MgS (magnesium monosulfide) (P4/nmm, tetragonal) by r2SCAN+D3(BJ) => cell volume V (Z = 2) 80.37 Å³, volume per atom 20.09 Å³
Be6Te5S (Cm) by PET-MAD-S 1.6 (machine-learned potential) => cell volume V 506.3 Å³, number of atoms in the cell 24, volume per atom 21.09 Å³
Zr3Si2 (zirconium silicide) (P4/mbm, tetragonal) by SG4 => cell volume V (10 atoms) 182.2 Å³
SiSn (P63mc, hexagonal) by vdW-DF-cx => cell volume V 110.8 Å³, number of formula units Z 2